First-principles data

tetragonal K2MoOF5 in I4mm by PBEsol (remark: doubtful: two programs disagree under PBEsol) -> conventional cell volume 301.8 Å³, number of atoms in the cell 18, volume per atom 16.77 Å³
tetragonal magnesium indium telluride in I-4 by r²SCAN+rVV10 -> volume of the conventional unit cell 492.5 Å³, number of formula units Z 2, volume per atom 35.18 Å³
monoclinic CoMnSbO6 in C2 by r²SCAN+U -> volume of the unit cell (18 atoms) 185.8 Å³, volume per atom 10.32 Å³
trigonal PbCu2SiS4 in P3121 by r²SCAN+rVV10 -> conventional cell volume (24 atoms) 473.8 Å³, volume per atom 19.74 Å³
InAl3N3Sb in Cm by HSE06 -> cell volume V 258.5 Å³, number of atoms in the cell 16
chalcopyrite silver selenogallate by B3PW91 -> volume of the unit cell (Z = 4) 404.4 Å³
tetragonal SrMg2Pb in P4/mmm by PET-MAD-S 1.6 (machine-learned potential) (remark: doubtful: it relaxed to a cell whose proportions differ from the given one's by over 8%) -> conventional cell volume 121.1 Å³, number of formula units Z 1, volume per atom 30.27 Å³
hexagonal KPt4Cu in P-6m2 by r2SCAN -> volume of the unit cell (Z = 1) 108.0 Å³, volume per atom 18.00 Å³